Sr2SmSbO6 (space group P2_1/c, no. 14), antisite samarium on the strontium sublattice
functional: r2SCAN with HSE06 band edges
number of unpaired electrons outside 4f shells in charge state +1: 0.00
number of unpaired electrons outside 4f shells in charge state 0: 1
number of unpaired electrons outside 4f shells in charge state -1: 0.00

Sr3(BO3)P (space group P63/mmc), Tb on Sr's site, site 2b at 0 0 0.25
functional: r2SCAN with HSE06 band edges
remark: further charges may be stable
number of unpaired electrons outside 4f shells in charge state +1: 0.00
number of unpaired electrons outside 4f shells in charge state 0: 1

ordered Ga1.75Al0.25O3 (space group P-1, no. 2), promethium dopant on a gallium site, lattice site 2i, frac. coords [0.28, 0.04, 0.04]
functional: r2SCAN with HSE06 band edges
number of unpaired electrons outside 4f shells in charge state +1: 1
number of unpaired electrons outside 4f shells in charge state 0: 0.00

LiCuCO3 (space group P2_1/c, no. 14), promethium dopant on a copper site
functional: r2SCAN with HSE06 band edges
remark: further charges may be stable
number of unpaired electrons outside 4f shells in charge state +2: 0.00
number of unpaired electrons outside 4f shells in charge state +1: 1
number of unpaired electrons outside 4f shells in charge state 0: 0.00